According to r2SCAN+rVV10, C-Si glass (50 at.% Si, balance C, density 2.539 g/cm³) (remark: a learned potential made the glass; the glass is under strong stress) has a specific heat capacity in the harmonic approximation at 500 K of 1.02 kJ/(kg K) and a specific heat capacity in the harmonic approximation at 600 K of 1.08 kJ/(kg K).
At the r2SCAN+rVV10 level, amorphous B69H21N10 at 1.824 g/cm³ (remark: a learned potential made the glass; the alloy has partly unmixed) shows a specific heat capacity in the harmonic approximation at 500 K of 1.82 kJ/(kg K) and a specific heat capacity in the harmonic approximation at 600 K of 2.01 kJ/(kg K).
At the r2SCAN+rVV10 level, Ta0.46Ti0.31Pb0.23O2 glass (remark: a learned potential made the glass) shows a specific heat capacity in the harmonic approximation at 500 K of 0.373 kJ/(kg K) and a specific heat capacity in the harmonic approximation at 600 K of 0.386 kJ/(kg K).
At the r2SCAN+rVV10 level, amorphous Si66B27Ca7 oxynitride with 19% N (remark: a learned potential made the glass) shows a specific heat capacity in the harmonic approximation at 100 K of 0.252 kJ/(kg K), a specific heat capacity in the harmonic approximation at 150 K of 0.404 kJ/(kg K), a specific heat capacity in the harmonic approximation at 200 K of 0.537 kJ/(kg K), a specific heat capacity in the harmonic approximation at 250 K of 0.652 kJ/(kg K), a specific heat capacity in the harmonic approximation at room temperature of 0.750 kJ/(kg K) and a specific heat capacity in the harmonic approximation at 400 K of 0.902 kJ/(kg K).